DFT results

formula; symmetry; case; functional; remark; result
GaSc3Te6; Cmc21; Zr_Sc, position 4a, x/a = 0, y/b = 0.09, z/c = 0; HSE06; further charges may be stable; "(+/0) donor level above the valence band 1.03 eV; (+/0) donor level below the conduction band 0.03 eV"
Nb2IrGa; Pmmm; -; r²SCAN; -; bulk resistivity times mean free path along the axis where the product is largest 12.8 ×10⁻¹⁶ Ω m²